Computed values

| compound | symmetry | case | method | result |
|---|---|---|---|---|
| La5Ir2O12 | C2/m | 193Ir Mössbauer spectrum | r²SCAN | δIS (Ir, rel. to Ir metal) -0.39 mm/s |
| Sc3IrO7 | C222_1 | 193Ir Mössbauer spectrum | r²SCAN | δIS (Ir, rel. to Ir metal) 0.32 mm/s |
| Zr3IrAl3Si2 | P-62m | 193Ir Mössbauer spectrum | r²SCAN | δIS (Ir, rel. to Ir metal) 0.91 mm/s |
| Rb3Rh2IrSe6 | C2/m | 193Ir Mössbauer spectrum | r²SCAN | δIS (Ir, rel. to Ir metal) -1.07 mm/s |
| NbNi2Ir | P4/mmm | 193Ir Mössbauer spectrum | r²SCAN | δIS (Ir, rel. to Ir metal) 1.27 mm/s |
| Y2IrAuAl4 | Amm2 | 193Ir Mössbauer spectrum | r²SCAN | δIS (Ir, rel. to Ir metal) 0.78 mm/s |
| TiNbCrIr | F-43m | 193Ir Mössbauer spectrum | r²SCAN | δIS (Ir, rel. to Ir metal) 2.04 mm/s; nuclear quadrupole splitting of Ir 0.00 mm/s |
| Y2IrInC | P4/mmm | 193Ir Mössbauer spectrum | r²SCAN | δIS (Ir, rel. to Ir metal) 0.87 mm/s |